formula & symmetry & system & functional & remark & result \\
\hline
PrScO$_{3}$ (100) on a LaFeO$_{3}$ (100) substrate & - & - & r2SCAN+rVV10 & - & work of separation 2.90 J/m²; shortest distance across 2.02 Å; interface dipole -0.31 eV \\
Ba$_{3}$Ge$_{2}$N$_{4}$ & C2/m & - & r2SCAN & - & density 5.76 g/cm³; cohesive energy 4.21 eV/atom \\
HgNa$_{2}$Cs$_{3}$F$_{9}$ & P-3m1 & - & r2SCAN & - & states at the Fermi level per eV per atom of its element (Hg 5d) 1.22; states at the Fermi level per eV per atom of its element (F 2p) 0.86 \\
AlMnCaF$_{7}$(10-1) surface & P2/m & - & PBEsol & - & surface energy 0.52 J/m² \\
ordered Cd$_{0.75}$Zn$_{0.25}$Te$_{0.75}$S$_{0.25}$ & Pmm2 & +1% uniaxial strain along [001] & r2SCAN & without LO-TO splitting & highest zone-center phonon 254 cm⁻¹ \\
NiGa2O4 & Imma & at 600 K & r2SCAN+U & - & median free path (heat carriers) 85 nm; median speed (heat carriers) 4.0 km/s; median lifetime (heat carriers) 18 ps \\
Zr (10-10)/AlGaN$_{2}$ (010) [wurtzite (10-10)] & - & - & r2SCAN+rVV10 with HSE06 band edges & this method failed a lab check: a barrier's change between two metals on one substrate & electron barrier 1.98 eV; hole barrier 2.41 eV \\
Al$_{6}$InP$_{4}$As$_{3}$ & R3m & point defect In$_\text{Al}^{×}$ (site 3 of 6), 42-atom cell, from the pure elements & PBEsol & doubtful: it relaxed to a cell whose proportions differ from the given one's by over 8% & formation energy 0.60 eV \\
AgAuF$_{6}$ & R-3 & - & WC & doubtful: it relaxed to a cell whose proportions differ from the given one's by over 8% & hole mass (harmonic mean over directions) 1.095 m_e \\
Au$_{17}$Sr$_{2}$ & R-3m & - & r2SCAN & - & interband ε2 (0.5 eV) 133; interband ε2 (0.75 eV) 68; interband ε2 (1 eV) 37; interband ε2 (1.25 eV) 22; interband ε2 (1.5 eV) 18; interband ε2 (2 eV) 8.5 \\
CrScNa$_{2}$O$_{4}$ & P2/m & point defect V$_\text{O}^{×}$ (6-fold site), 32-atom cell & r2SCAN & - & net spin moment of the cell 12 μB; largest spin moment on one atom 2.917 μB \\
Sc8PdGa2 & C2/m & - & r2SCAN & - & electrons per atom (filled shells, Sc 3d) 1.8; band centre from the Fermi level (filled shells, Sc 3d) -1.23 eV; electrons per atom (filled shells, Pd 4d) 9.2; band centre from the Fermi level (filled shells, Pd 4d) -4.02 eV; electrons per atom (filled shells, Ga 4s) 1.3; band centre from the Fermi level (filled shells, Ga 4s) -6.54 eV \\
AuPd$_{2}$Sc$_{5}$ & I4/mcm & - & r2SCAN & - & mean Bader charge (Sc) 1.43 e; mean Bader charge (Pd) -2.08 e; mean Bader charge (Au) -2.74 e \\
CuNiCoTa & Pmmm & on the lattice of TaRuNiCu & PBEsol & - & lowest optical phonon at the zone centre (negative if imaginary) 113.1 cm⁻¹ \\
CuNi$_{2}$Li$_{6}$N$_{3}$ & R-3 & - & PBEsol & - & largest atomic moment 0.49 μB; magnetisation 0.00 T; size of the spin polarisation at Fermi level 0.00 %; lead of parallel spins over the best other order -19 meV per magnetic atom \\
GaIr$_{2}$Zr$_{2}$ & Immm & - & r2SCAN & - & states at the Fermi level 0.72 per eV per atom \\
Cr$_{2}$AuSbO$_{4}$ & C2/m & - & r2SCAN+U+rVV10 & - & density 7.03 g/cm³; energy above competing phases 233 meV/atom; states at Fermi level 0.10 per eV per atom \\
Sn$_{2}$SrCs$_{2}$Se$_{4}$ & C2/m & point defect V$_\text{Se}^{×}$ (7-fold site), 27-atom cell & HSE06 & - & calculated widest gap near the Fermi level 1.137 eV; calculated gap between filled and empty levels 1.137 eV \\
HgIn2Te4 & I-42m & - & r2SCAN+D3 & of the electrons alone, at long wavelengths & refractive index 3.13; birefringence 0.0281 \\
Cd5SeS4 & R3m & (01-120) surface, ending in Cd5SeS4 over Cd5SeS4, from the bulk band edges & r2SCAN+rVV10 & - & surface electron affinity 4.83 eV \\
ordered LiGa$_{0.5}$Al$_{0.5}$Se$_{2}$ & I-4 & at 300 K & r2SCAN & - & lattice thermal conductivity 10 W/(m K); isotopically pure lattice thermal conductivity 10 W/(m K); lattice thermal conductivity in 100 nm grains 4.7 W/(m K); lattice thermal diffusivity 6.3 mm²/s; isochoric heat capacity 1.60 MJ/(m³ K); heat capacity weighted anharmonic linewidth percent of frequency 1.0 \\
AuAt & C2/m & - & r2SCAN+rVV10 & - & energy above hull 103 meV/atom; density 9.36 g/cm³; formation energy with spin-orbit coupling 0.181 eV/atom \\
IrRh$_{2}$V$_{3}$ & Cmmm & - & r2SCAN & - & mean Bader basin volume (V) 9.6 Å³; mean Bader basin volume (Rh) 17.0 Å³; mean Bader basin volume (Ir) 18.7 Å³ \\
Cr(C$_{3}$H$_{6}$O)$_{2}$(SCN)$_{2}$ & P-1 & - & r2SCAN+rVV10 & - & formation energy -0.27 eV per atom \\